Li$_2$ZnGeTe$_4$ (I-42m) / r2SCAN meta-GGA / volume of the conventional unit cell 472.2 Å³ / number of atoms in the cell 16 / volume per atom 29.51 Å³
titanium rhenium nitride (TiRe$_4$N$_3$) (P-6m2) / r2SCAN meta-GGA / unit cell volume (8 atoms) 87.52 Å³